Calculated properties

Mg6RhAu3 [P21/m] | DFT-r2SCAN | theoretical fundamental gap including spin–orbit effects: 0.00 eV
MgIr2CoC [P4/mmm] | MS2 | density of states within about 0.2 eV of the Fermi energy: 0.308 states/eV per atom | spin polarisation near the Fermi level: -48.45 % | maximum local spin moment: 1.573 Bohr magnetons
Pd5PtAu6 [Immm] | DFT-r2SCAN | unscreened plasma frequency: 5.91 eV | root-mean-square Fermi velocity: 7.00 ×10⁵ m/s | λ × ρ0: 11.1 ×10⁻¹⁶ Ω m² | smallest principal plasma frequency: 5.85 eV | ħω_p (max): 6.00 eV | ρλ product along the best axis: 10.0 ×10⁻¹⁶ Ω m²
MgLa3O [Pmmm] | DFT-HSE06 | bulk modulus: 47 GPa
Sr2In3GaO8 [R-3m] | DFT-PBEsol | formation enthalpy: -2.02 eV per atom
Sr2CaS3 [Immm] | r²SCAN+rVV10 | density of states effective mass for electrons: 1.0 mₑ | conduction-band effective DOS at 300 K: 2.5e+19 cm^-3 | energy separation to the next conduction band: 0.70 eV | effective mass of a hole (m*h): 0.92 mₑ | valence-band density-of-states effective mass: 1.8 mₑ | effective DOS Nv (T = 300 K): 5.8e+19 cm^-3
Cu5Zn4Te3O18 [C2/c] | DFT-r2SCAN | elastic stiffness constant C46: 8.0 GPa
Ba5Bi4 [Cmce] | r²SCAN+rVV10 | atomic volume: 42.6 Å3/atom